DFT results

MgTaCoIr (F-43m) by DFT-r2SCAN => states at the Fermi level 0.33 per eV per atom
orthorhombic Al5NP3As (Imm2) by PET-OMAD-S (machine-learned potential) => formation energy -0.57 eV per atom